DFT results

Calculations on KHf2Ti2N5 (C2/m) with PBEsol yield a conventional cell volume of 228.0 Å³ and a number of formula units Z of 2.
With AM05, we obtain for LiTiIrSn (F-43m) a conventional cell volume of 242.8 Å³ and a number of formula units Z of 4.
Calculations on TaRhCu4 (F-43m) with SevenNet-l3i5 (machine-learned potential) yield a conventional cell volume of 306.6 Å³ and a number of atoms in the cell of 24.
With r2SCAN, we obtain for SrCa2Ag (Pnma) a conventional cell volume (Z = 4) of 588.8 Å³ and a volume per atom of 36.80 Å³.
Calculations on Mg3RhGa2 (Immm) with r2SCAN yield a conventional cell volume of 214.2 Å³ and a number of atoms in the cell of 12.
Calculations on MgCd2Hg2Te5 (C2/m) with r2SCAN yield a conventional cell volume of 563.1 Å³, a number of formula units Z of 2 and a volume per atom of 28.16 Å³.
Calculations on ZrH3 (Pm-3n) with r2SCAN yield a conventional cell volume of 57.12 Å³, a number of formula units Z of 2 and a volume per atom of 7.140 Å³.
Calculations on KBF4 (F-43m) with HSE06 yield a conventional cell volume (24 atoms) of 391.0 Å³ and a volume per atom of 16.29 Å³.
Calculations on HfGeO4 (P-4m2) with SevenNet-l3i5 (machine-learned potential) yield a conventional cell volume (6 atoms) of 65.04 Å³.
Calculations on Pt2Ni2SiGe3 (Pm) with r2SCAN yield a conventional cell volume of 116.7 Å³ and a number of formula units Z of 1.
With rev-vdW-DF2, we obtain for CsCl-type TlCl a conventional cell volume of 55.96 Å³ and a number of formula units Z of 1.
With r2SCAN, we obtain for Pd6ZnSb (P4/mmm) a conventional cell volume (8 atoms) of 122.9 Å³.
With AM05, we obtain for ZrTi5O3 (P31m) a conventional cell volume of 113.9 Å³ and a number of formula units Z of 1.
Calculations on CaRhP (P6_3/mmc) with LDA yield a conventional cell volume of 110.9 Å³ and a number of formula units Z of 2.
With HSE06, we obtain for Mg2Sc2Zn (I4/mmm) a conventional cell volume of 214.5 Å³ and a number of formula units Z of 2.
Calculations on W2MoTi3Si3 (I4mm) with PET-MAD-S 1.6 (machine-learned potential) yield a conventional cell volume (Z = 2) of 269.6 Å³ and a volume per atom of 14.98 Å³.
With mBEEF, we obtain for LuCuO2 (P6_3/mmc) a conventional cell volume (8 atoms) of 117.5 Å³.
With r2SCAN, we obtain for BaGe2P2 (P4_2mc) a conventional cell volume (Z = 4) of 501.0 Å³.
With PBEsol, we obtain for In2Al3As4Sb (R3m) a conventional cell volume (hexagonal axes) of 785.6 Å³ and a number of atoms in the cell of 30.
With SOGGA, we obtain for CuZnTe2 (P3m1) a conventional cell volume (4 atoms) of 102.4 Å³ and a volume per atom of 25.60 Å³.
With GFN1-xTB (tight binding), we obtain for MoSSe (P6_3mc) (remark: doubtful: it relaxed to a cell whose proportions differ from the given one's by over 8%) a conventional cell volume of 113.4 Å³ and a number of formula units Z of 2.
With revPBE, we obtain for Sr2SnS3F2 (Pnma) a conventional cell volume of 722.2 Å³, a number of atoms in the cell of 32 and a volume per atom of 22.57 Å³.
Calculations on BiZrSi2O8 (I-4m2) with r2SCAN yield a conventional cell volume (Z = 2) of 279.1 Å³.
Calculations on Li6Cl5I (Cmmm) with PET-OMat-S (machine-learned potential) yield a conventional cell volume (Z = 2) of 457.0 Å³.
With HSE06+D3, we obtain for K3CdB5O10 (P2_1/c) a conventional cell volume of 1006 Å³, a number of formula units Z of 4 and a volume per atom of 13.24 Å³.
Calculations on scacchite (MnCl2) (R-3m) with LDA (remark: not the ground state) yield a conventional cell volume (hexagonal axes, 9 atoms) of 180.9 Å³ and a volume per atom of 20.10 Å³.
With PBEsol+SOC, we obtain for ThBi (Pm-3m) a conventional cell volume (Z = 1) of 58.39 Å³.
With BEEF-vdW, we obtain for La3YAu4Sn4 (C2/m) a conventional cell volume (Z = 2) of 639.8 Å³.
With SevenNet-0 (machine-learned potential), we obtain for ordered Hf0.5Ti0.5O2 (I4_1/a) a conventional cell volume of 257.7 Å³ and a number of atoms in the cell of 24.
With r2SCAN, we obtain for Mg2LaZnP3 (P6_3/mmc) a conventional cell volume of 318.3 Å³ and a number of atoms in the cell of 14.
With GFN1-xTB (tight binding), we obtain for GeSi9 (R3m) a conventional cell volume (hexagonal axes) of 665.5 Å³ and a number of formula units Z of 3.
With r2SCAN+rVV10, we obtain for Sr2Bi3 (Pnna) a conventional cell volume (Z = 4) of 701.0 Å³.